First-principles data

crystal & space group & theory & result \\
\hline
monoclinic CdInAlTe$_{4}$ & Pc, #7 & r²SCAN & unit-cell volume (14 atoms) 484.8 Å³ \\
cubic Li$_{2}$WO$_{4}$ & Fd-3m, #227 & GGA-PBEsol & unit-cell volume (Z = 8) 600.6 Å³; volume per atom 10.72 Å³ \\
tetragonal CsCl$_{2}$ & I4/mmm, #139 & HSE & unit-cell volume (Z = 4) 514.5 Å³ \\
HfTi2Ni9 & R-3m & GGA-PBE & unit-cell volume (hexagonal axes) 439.2 Å³; number of atoms in the cell 36; volume per atom 12.20 Å³ \\
monoclinic SnGe$_{3}$ & P2/m, #10 & GGA-PBEsol & unit-cell volume 206.4 Å³; number of formula units Z 2 \\
tetragonal BaSr$_{2}$Cd & I4/mmm, #139 & HISS & unit-cell volume 770.6 Å³; number of atoms in the cell 16; volume per atom 48.16 Å³ \\
monoclinic Y$_{2}$C$_{3}$Sb & C2/m, #12 & r2SCAN+rVV10 & unit-cell volume (Z = 8) 865.9 Å³ \\
rhombohedral WMoO$_{6}$ & R3m, #160 & r²SCAN & unit-cell volume (hexagonal axes) 337.9 Å³; number of formula units Z 3 \\
orthorhombic BaAg$_{2}$As$_{4}$ & Fddd, #70 & GGA-PBEsol & unit-cell volume 1329 Å³; number of atoms in the cell 56 \\
trigonal Nb$_{3}$CrAl$_{2}$B$_{2}$ & P3m1, #156 & GGA-PBEsol & unit-cell volume (Z = 1) 112.9 Å³; volume per atom 14.11 Å³ \\
R8 Si & R-3, #148 & DFT-LDA & unit-cell volume (hexagonal axes) 418.0 Å³; number of atoms in the cell 24 \\
BaAc2Te4 & I-42d & r2SCAN+rVV10 & unit-cell volume (28 atoms) 1026 Å³; volume per atom 36.63 Å³ \\
hexagonal GeSb2Te4 & R-3m & rev-vdW-DF2 & unit-cell volume (hexagonal axes) 652.9 Å³; number of atoms in the cell 21 \\
hexagonal SrPdO$_{3}$ & P6$_{3}$/mmc, #194 & r²SCAN & unit-cell volume (Z = 2) 135.3 Å³ \\
tetragonal Cs$_{3}$MoO$_{8}$ & I-42m, #121 & PET-OMat-S (machine-learned potential) & unit-cell volume (Z = 2) 480.7 Å³; volume per atom 20.03 Å³ \\
SrWO3 & Pm-3m & GGA-PBEsol & unit-cell volume (5 atoms) 62.71 Å³; volume per atom 12.54 Å³ \\